Calculated properties

| compound | space group | functional | remark | result |
|---|---|---|---|---|
| Ti2PN | Pnma, #62 | r²SCAN+rVV10 | - | cell volume 203.2 Å³; number of atoms in the cell 16; volume per atom 12.70 Å³ |
| GaAl4P5 | Imm2, #44 | GFN1-xTB (tight binding) | - | cell volume (20 atoms) 432.6 Å³ |
| PbGe2Si7 | R3m, #160 | PET-OMat-S (machine-learned potential) | - | cell volume (hexagonal axes, 30 atoms) 684.8 Å³ |
| CaCo2B6 | Immm, #71 | r2SCAN | - | cell volume (18 atoms) 157.7 Å³; volume per atom 8.760 Å³ |
| MgCeSn | I4/mmm, #139 | WC | - | cell volume 316.4 Å³; number of atoms in the cell 12; volume per atom 26.37 Å³ |
| CaZrN2 | R-3m | r²SCANh | - | cell volume (hexagonal axes, 12 atoms) 158.6 Å³ |
| Fr2Li3I5 | C2/m, #12 | r²SCAN+rVV10 | - | cell volume 779.4 Å³; number of formula units Z 2; volume per atom 38.97 Å³ |
| LiBaAs | P6_3/mmc, #194 | PET-OMat-S (machine-learned potential) | - | cell volume (Z = 2) 166.0 Å³ |
| SnGeSi | P3m1 | PBE+D3(BJ) | - | cell volume (6 atoms) 156.1 Å³ |
| Ag3Hg2In3Te4Se4 | P2, #3 | r²SCAN+D4 | - | cell volume 494.8 Å³; number of formula units Z 1; volume per atom 30.92 Å³ |
| AuSn | Pnma, #62 | r²SCAN+rVV10 | - | cell volume 172.5 Å³; number of atoms in the cell 8 |
| Ba4Hf3O10 | I4/mmm, #139 | r2SCAN | - | cell volume (34 atoms) 526.0 Å³ |
| Sr2Rh12Sn7 | P-6 | PBEsol | - | cell volume 382.2 Å³; number of formula units Z 1 |
| PbSiAs2 | I-42d, #122 | MS1 | - | cell volume (16 atoms) 403.0 Å³; volume per atom 25.19 Å³ |
| Hf2Se3S | P-3m1, #164 | r²SCAN+D3(BJ) | - | cell volume 294.9 Å³; number of formula units Z 2 |
| TiPd2 | I4/mmm, #139 | PBEsol | - | cell volume 89.35 Å³; number of formula units Z 2 |
| LaSbF6 | Amm2 | r²SCAN+rVV10 | - | cell volume 218.1 Å³; number of atoms in the cell 16; volume per atom 13.63 Å³ |
| K3Ag3BiP | R3m, #160 | r2SCAN | - | cell volume (hexagonal axes, 24 atoms) 705.0 Å³ |
| tetragonal K2SnBr6 | - | PET-OMAD-S (machine-learned potential) | - | cell volume (Z = 2) 578.2 Å³; volume per atom 32.12 Å³ |
| Si2CGe | Pmn21 | PBEsol | - | cell volume 118.2 Å³; number of formula units Z 2; volume per atom 14.77 Å³ |
| Li5AsO5 | C2/m, #12 | LDA | - | cell volume (Z = 2) 188.6 Å³ |
| CsBa2PuO5 | Immm, #71 | r²SCAN+U | - | cell volume 360.0 Å³; number of formula units Z 2 |
| c-BAs | - | SCAN | - | cell volume 109.1 Å³; number of atoms in the cell 8; volume per atom 13.64 Å³ |
| Ba2PaSb3 | C2/m, #12 | r²SCAN+rVV10 | - | cell volume 907.9 Å³; number of atoms in the cell 24; volume per atom 37.83 Å³ |
| MoW3S7Te | P3m1 | GFN1-xTB (tight binding) | doubtful: it relaxed to a cell whose proportions differ from the given one's by over 8% | cell volume 208.4 Å³; number of atoms in the cell 12; volume per atom 17.37 Å³ |
| Ti2Ni2Ga | P4_2/mnm, #136 | r2SCAN | - | cell volume (Z = 4) 272.6 Å³ |
| chalcopyrite MgSiAs2 | I-42d | HSE06 | - | cell volume (16 atoms) 374.9 Å³ |
| ZrV3 | P4/nmm, #129 | r2SCAN | - | cell volume 127.3 Å³; number of atoms in the cell 8; volume per atom 15.92 Å³ |
| TaWCO | P3m1, #156 | MACE-MPA-0 (machine-learned potential) | - | cell volume (4 atoms) 50.46 Å³ |
| Zr2Ta2Os7Ga3 | R-3m, #166 | r2SCAN | - | cell volume (hexagonal axes) 651.0 Å³; number of formula units Z 3 |
| CaGa2TeO6 | C2/c, #15 | r2SCAN | - | cell volume (40 atoms) 538.8 Å³ |
| rock-salt GaN | Fm-3m, #225 | PET-OMat-S (machine-learned potential) | - | cell volume (Z = 4) 78.14 Å³ |